Simulation summary

- A15 Ta3Sn: MS2 enthalpy of formation -0.11 eV per atom
- rock-salt CsF (space group Fm-3m): DFT (PBEsol) polycrystalline shear modulus in the Voigt-Reuss-Hill approximation 10.64 GPa, VRH Young's modulus 28.06 GPa, elastic stiffness constant C11 48.73 GPa, elastic stiffness constant C12 14.27 GPa, elastic stiffness constant C44 7.62 GPa [experiment: shear modulus = 9.61 GPa (NaCl structure, polycrystal, 298 K, Voigt-Reuss-Hill average of single-crystal constants, from single-crystal elastic constants), Young's modulus = 25.41 GPa (NaCl structure, polycrystal, 298 K, Voigt-Reuss-Hill average of single-crystal constants, from single-crystal elastic constants), C11 = 44.06 GPa (NaCl structure), C12 = 13.8 GPa (NaCl structure, single crystal, 298 K, adiabatic, ultrasonic), C44 = 7.58 GPa (rocksalt)]